First-principles data

Cs3K2NpO6 (cesium potassium neptunium oxide) (space group C2/m) by r2SCAN shifted to the HSE06 gap -> direct absorption edge (α = 1 μm⁻¹) 4.27 eV, calculated absorption onset energy minus bandgap 0.99 eV, direct absorption edge (α = 10 μm⁻¹) 4.43 eV, coefficient of direct absorption for 589 nm light 0.00 per μm, ideal solar conversion efficiency of a 0.5 micron thick PV cell without phonon-assisted absorption 0.2 %